{"formula": "BaMnPoO6", "sg": "P312, No. 149", "xc": "DFT (r2SCAN)", "quadrupole coupling size (Mn) [MHz]": 4.00, "highest NQR line (Mn) [MHz]": 1.20, "field gradient Vzz (Po) [×10²¹ V/m²]": 9.78, "field gradient's asymmetry (Po)": 0.05, "field gradient Vzz (O) [×10²¹ V/m²]": 9.78, "field gradient's asymmetry (O)": 0.85}
{"formula": "Na2InAlF6", "sg": "R3, No. 146", "xc": "DFT (r2SCAN)", "quadrupole coupling size (Al) [MHz]": 0.877, "highest NQR line (Al) [MHz]": 0.263}
{"formula": "Co3InSnS2", "sg": "R-3m, No. 166", "xc": "DFT (r2SCAN)", "quadrupole coupling size (In) [MHz]": 506, "highest NQR line (In) [MHz]": 84.4, "field gradient Vzz (Sn) [×10²¹ V/m²]": 42.5, "field gradient's asymmetry (Sn)": 0.00, "field gradient Vzz (S) [×10²¹ V/m²]": -3.82, "field gradient's asymmetry (S)": 0.00}
{"formula": "Fr3RbS2", "sg": "P-4m2, No. 115", "xc": "r2SCAN+rVV10", "quadrupole coupling size (S) [MHz]": 1.70, "highest NQR line (S) [MHz]": 0.977}
{"formula": "Na2BaTiO4", "sg": "I-42m, No. 121", "xc": "DFT (r2SCAN)", "quadrupole coupling size (Ba) [MHz]": 28.2, "highest NQR line (Ba) [MHz]": 14.1, "field gradient Vzz (Ti) [×10²¹ V/m²]": 0.87, "field gradient's asymmetry (Ti)": 0.00, "quadrupole coupling size (Ti) [MHz]": 5.18, "highest NQR line (Ti) [MHz]": 1.11}
{"formula": "Sr2Zn4InGe3", "sg": "P-4m2, No. 115", "xc": "DFT (r2SCAN)", "quadrupole coupling size (In) [MHz]": 312, "highest NQR line (In) [MHz]": 52.1}
{"formula": "MoNi5Cu2", "sg": "I4/mmm, No. 139", "xc": "DFT (r2SCAN)", "quadrupole coupling size (Cu) [MHz]": 0.483, "highest NQR line (Cu) [MHz]": 0.241}
{"formula": "PdIBr", "sg": "P2_1/c, No. 14", "xc": "r2SCAN+rVV10", "quadrupole coupling size (Br) [MHz]": 274, "highest NQR line (Br) [MHz]": 140}
{"formula": "Sr2BiGaTe5", "sg": "Cmc2_1, No. 36", "xc": "r2SCAN+rVV10", "quadrupole coupling size (Ga) [MHz]": 13.5, "highest NQR line (Ga) [MHz]": 6.91}
{"formula": "SrRuSi2", "sg": "P2_1/m, No. 11", "xc": "DFT (r2SCAN)", "quadrupole coupling size (Ru) [MHz]": 40.1, "highest NQR line (Ru) [MHz]": 11.7}
{"formula": "Y2AgO2", "sg": "I4/mmm, No. 139", "xc": "DFT (r2SCAN)", "quadrupole coupling size (O) [MHz]": 0.638, "highest NQR line (O) [MHz]": 0.191}
{"formula": "ScZnAl", "sg": "Immm, No. 71", "xc": "DFT (r2SCAN)", "quadrupole coupling size (Zn) [MHz]": 13.8, "highest NQR line (Zn) [MHz]": 4.13, "field gradient Vzz (Al) [×10²¹ V/m²]": 2.57, "field gradient's asymmetry (Al)": 0.02, "quadrupole coupling size (Al) [MHz]": 9.11, "highest NQR line (Al) [MHz]": 2.73}
{"formula": "SrMgZn2F8", "sg": "Cmmm", "xc": "DFT (r2SCAN)", "quadrupole coupling size (Mg) [MHz]": 4.66, "highest NQR line (Mg) [MHz]": 1.33, "field gradient Vzz (Zn) [×10²¹ V/m²]": 4.34, "field gradient's asymmetry (Zn)": 0.98, "quadrupole coupling size (Zn) [MHz]": 12.8, "highest NQR line (Zn) [MHz]": 3.40}
{"formula": "RbK2VO4", "sg": "I-42m, No. 121", "xc": "DFT (r2SCAN)", "quadrupole coupling size (K) [MHz]": 7.84, "highest NQR line (K) [MHz]": 3.92, "field gradient Vzz (V) [×10²¹ V/m²]": 0.87, "field gradient's asymmetry (V)": 0.00, "quadrupole coupling size (V) [MHz]": 1.09, "highest NQR line (V) [MHz]": 0.234}
{"formula": "Rb2CrPu3O12", "sg": "C2/m, No. 12", "xc": "r2SCAN+U", "quadrupole coupling size (Cr) [MHz]": 8.05, "highest NQR line (Cr) [MHz]": 4.10}
{"formula": "LiSrSeCl", "sg": "R-3m, No. 166", "xc": "r2SCAN+rVV10", "quadrupole coupling size (Sr) [MHz]": 17.3, "highest NQR line (Sr) [MHz]": 2.88, "field gradient Vzz (Se) [×10²¹ V/m²]": -1.66, "field gradient's asymmetry (Se)": 0.00, "field gradient Vzz (Cl) [×10²¹ V/m²]": -0.80, "field gradient's asymmetry (Cl)": 0.00}
{"formula": "PtSbS", "sg": "P2_13, No. 198", "xc": "DFT (r2SCAN)", "quadrupole coupling size (S) [MHz]": 3.57, "highest NQR line (S) [MHz]": 1.79}
{"formula": "Li4AlOsO6", "sg": "C2, No. 5", "xc": "DFT (r2SCAN)", "quadrupole coupling size (Al) [MHz]": 0.338}
{"formula": "SrNi2Ga2", "sg": "Fddd, No. 70", "xc": "DFT (r2SCAN)", "quadrupole coupling size (Ni) [MHz]": 5.82, "highest NQR line (Ni) [MHz]": 2.98, "field gradient Vzz (Ga) [×10²¹ V/m²]": 10.7, "field gradient's asymmetry (Ga)": 0.44, "quadrupole coupling size (Ga) [MHz]": 44.1, "highest NQR line (Ga) [MHz]": 22.7}
{"formula": "BaCa2Mg", "sg": "P4mm", "xc": "DFT (r2SCAN)", "quadrupole coupling size (Mg) [MHz]": 0.566, "highest NQR line (Mg) [MHz]": 0.170}
{"formula": "PdGaSn", "sg": "Pnma, No. 62", "xc": "DFT (r2SCAN)", "quadrupole coupling size (Ga) [MHz]": 35.2, "highest NQR line (Ga) [MHz]": 18.9, "field gradient Vzz (Sn) [×10²¹ V/m²]": -8.28, "field gradient's asymmetry (Sn)": 0.24}
{"formula": "NiNbO4", "sg": "C2/m, No. 12", "xc": "r2SCAN+U", "quadrupole coupling size (Nb) [MHz]": 38.0, "highest NQR line (Nb) [MHz]": 6.33}
{"formula": "Y3In4Ge", "sg": "I4/mcm, No. 140", "xc": "DFT (r2SCAN)", "quadrupole coupling size (Ge) [MHz]": 10.1, "highest NQR line (Ge) [MHz]": 1.68}
{"formula": "Sc2NiAl4Si2", "sg": "I4/mmm, No. 139", "xc": "DFT (r2SCAN)", "quadrupole coupling size (Ni) [MHz]": 10.3, "highest NQR line (Ni) [MHz]": 5.16, "field gradient Vzz (Al) [×10²¹ V/m²]": 3.04, "field gradient's asymmetry (Al)": 0.73, "quadrupole coupling size (Al) [MHz]": 10.8, "highest NQR line (Al) [MHz]": 2.98}
{"formula": "HfAu2Zn3", "sg": "P6/mmm, No. 191", "xc": "DFT (r2SCAN)", "quadrupole coupling size (Zn) [MHz]": 9.24, "highest NQR line (Zn) [MHz]": 2.65}
{"formula": "CaGa2Si2", "sg": "P-3m1, No. 164", "xc": "DFT (r2SCAN)", "quadrupole coupling size (Ga) [MHz]": 20.4, "highest NQR line (Ga) [MHz]": 10.2, "field gradient Vzz (Si) [×10²¹ V/m²]": -0.59, "field gradient's asymmetry (Si)": 0.00}
{"formula": "CaPdN", "sg": "P4_2/mmc, No. 131", "xc": "DFT (r2SCAN)", "quadrupole coupling size (N) [MHz]": 0.704, "highest NQR line (N) [MHz]": 0.558}
{"formula": "ZnAlSn", "sg": "P4/nmm", "xc": "DFT (r2SCAN)", "quadrupole coupling size (Al) [MHz]": 3.21, "highest NQR line (Al) [MHz]": 0.962, "field gradient Vzz (Sn) [×10²¹ V/m²]": -5.44, "field gradient's asymmetry (Sn)": 0.00}
{"formula": "Th3Ni2B2C3", "sg": "I4/mmm, No. 139", "xc": "DFT (r2SCAN)", "quadrupole coupling size (B) [MHz]": 1.37, "highest NQR line (B) [MHz]": 0.684}
{"formula": "K2SrNb6F18", "sg": "R-3, No. 148", "xc": "DFT (r2SCAN)", "quadrupole coupling size (Sr) [MHz]": 0.673, "highest NQR line (Sr) [MHz]": 0.112, "field gradient Vzz (Nb) [×10²¹ V/m²]": -17.4, "field gradient's asymmetry (Nb)": 0.07, "quadrupole coupling size (Nb) [MHz]": 135, "highest NQR line (Nb) [MHz]": 22.5}
{"formula": "MgVGe", "sg": "P4/nmm, No. 129", "xc": "DFT (r2SCAN)", "quadrupole coupling size (V) [MHz]": 3.07, "highest NQR line (V) [MHz]": 0.654, "field gradient Vzz (Ge) [×10²¹ V/m²]": -1.76, "field gradient's asymmetry (Ge)": 0.58, "quadrupole coupling size (Ge) [MHz]": 8.36, "highest NQR line (Ge) [MHz]": 1.35}
{"formula": "Sc4CoNi", "sg": "C2/c, No. 15", "xc": "DFT (r2SCAN)", "quadrupole coupling size (Ni) [MHz]": 12.0, "highest NQR line (Ni) [MHz]": 6.64}